Computed values

Calculations on GaAl3As2P2 [P3m1] with PET-MAD-S 1.6 (machine-learned potential) (remark: without LO-TO splitting) yield a highest Γ-point phonon frequency of 445 cm^-1.
With GGA-PBEsol, we obtain for MgCoFe2B [P4/mmm] (remark: without LO-TO splitting) a highest Γ-point phonon frequency of 728 cm^-1.
With EAM (force field), we obtain for FeCo4Ni2Pd [Pm] (remark: without LO-TO splitting) a highest Γ-point phonon frequency of 305 cm^-1.
With r2SCAN+rVV10, we obtain for TlAlS2 [C2/c] (remark: without LO-TO splitting) a highest Γ-point phonon frequency of 499 cm^-1.
With MACE-MPA-0 (machine-learned potential), we obtain for TiCuAl [P63/mmc] (remark: without LO-TO splitting) a highest Γ-point phonon frequency of 328 cm^-1.
With PET-OMat-S (machine-learned potential), we obtain for Ni6FeSb [Cmmm] (remark: without LO-TO splitting) a highest Γ-point phonon frequency of 282 cm^-1.
Calculations on HfCu3 [Pm-3m] with GGA-PBEsol (remark: without LO-TO splitting) yield a highest Γ-point phonon frequency of 179 cm^-1.
Calculations on BaSrPdZn [R3m] with GGA-PBEsol (remark: without LO-TO splitting) yield a highest Γ-point phonon frequency of 178 cm^-1.